Calculated properties

compound, space group, system, method, remark, result
Al2InAs3, No. 44, at 1 GPa, r2SCAN, -, lowest q = 0 optical phonon frequency ν_opt (minus sign if imaginary) 70.43 cm^-1; lattice thermal conductivity (κxx + κyy + κzz)/3 at 300 K 27.11 W m-1 K-1; Tr(κL)/3 at 300 K with zero isotopic mass variance 27.18 W m-1 K-1
Zn2SrN2, No. 164, -, r2SCAN, -, net spin moment 0.00 μ_B/atom
NpNa3Cl6, No. 148, -, HSE06, -, calculated band gap 3.85 eV
B4 ZnO, -, Li atom occupying a Zn lattice site paired with a H interstitial defect, r2SCAN, Li_Zn probably holds its hole too weakly here, Eb (positive = bound) for Li_Zn⁻ + H_i⁺ -> (Li_Zn-H_i)⁰ 1.07 eV
Ba2GeP2, No. 14, n-type carriers, r²SCAN + SOC, "The undoped crystal's own electrons and holes change the coefficient by 10 μV/K or more up to 10¹⁸ per cm³ at 600 K and up to 10¹⁹ at 900 K, and the second set's often at heavier doping and lower temperature too. Those values hang on the gap, and on giving electrons and holes the same relaxation time. r2SCAN usually makes a gap too narrow. HSE06 gives these bands a gap of 0.94 eV", "S (900 K, doping 1e+18 cm⁻³) -278 μV/K; S (900 K, doping 1e+19 cm⁻³) -412 μV/K; S (900 K, doping 1e+20 cm⁻³) -264 μV/K; S (900 K, doping 1e+21 cm⁻³) -83 μV/K"
WTaS3Se, No. 1, "In atom occupying a Ta lattice site (next to 6 S), 1 in 4", HISS, "doubtful: the cells may differ in a second way, such as a distortion that only some of them made, so their differences needn't come from the stated change", average DOS within approximately ±0.4 eV of the Fermi level 0.220 states/eV per atom
Ti3PtS4Te4, P2/m, -, rev-vdW-DF2, -, formation enthalpy -0.80 eV atom⁻¹
PdAg3Br8, No. 166, -, r²SCAN+rVV10, -, shortest Pd–Br distance 2.52 Å; shortest Ag–Br distance 2.66 Å
Ca3Ir(CN)3, P63/m, -, HSE06, -, calculated band gap 1.43 eV
CoBaSiO6, No. 149, -, HSE06, not the ground state, incompressibility 116 GPa
Pt2RhCr, No. 123, -, r2SCAN, -, CIELAB lightness L* 83; CIELAB a* 1; CIELAB b* -5; chroma (C*ab) 6
CsGeF3, No. 11, -, r2SCAN, -, maximum zone-centre vibrational frequency of the computational cell 563.9 cm^-1